{"compound": "Ni3Cu", "space_group": "P-6m2", "method": "GGA-PBE", "remark": "other calculations of this phase find no net moment", "magnetic moment [μB per formula unit]": 1.70}
{"compound": "Cs₂NiO₂", "space_group": "I4/mmm", "method": "r2SCAN50", "remark": "other calculations of this phase find no net moment", "magnetic moment [μB per formula unit]": 2.0}
{"compound": "Ru₃Co₂Ni", "space_group": "P3̄m1", "method": "GGA-PBE", "remark": "doubtful; another spin order may be lower", "magnetic moment [μB per formula unit]": 3.58}
{"compound": "Mo₄Cr₃WMn₄Ga₄", "space_group": "P4̄3m", "method": "GGA-PBEsol", "remark": "another spin order may be lower", "magnetic moment [μB per formula unit]": 7.82}